tetragonal MgBeGe2P4 (I-4) by PET-OMAD-S (machine-learned potential) → unit cell volume (Z = 2) 312.5 Å³